Simulation summary

SnSi3 in P-6m2 by r²SCAN => cell volume 187.9 Å³, number of formula units Z 2
Ge2Te in P-3m1 by r2SCAN+D4 => volume of the conventional unit cell (Z = 3) 237.2 Å³
AgIn7V7O28(ClO4) in P1 by r2SCANh => unit cell volume 655.7 Å³, number of formula units Z 1, volume per atom 13.66 Å³
Hg3Zn3TeS2Se3 in P31m by GGA-PBE => cell volume 319.5 Å³, number of atoms in the cell 12
PbBiO2Cl in Cmcm by GGA-PBEsol => cell volume (20 atoms) 383.2 Å³
CeNiSi in P63/mmc by vdW-DF2 => cell volume V 121.9 Å³, number of formula units Z 2, volume per atom 20.32 Å³
CuBiH4 in R-3m by GGA-PBE => unit-cell volume (hexagonal axes, Z = 3) 189.8 Å³
Sc2CoNi in Fm-3m by r²SCAN => unit-cell volume 251.8 Å³, number of formula units Z 4, volume per atom 15.74 Å³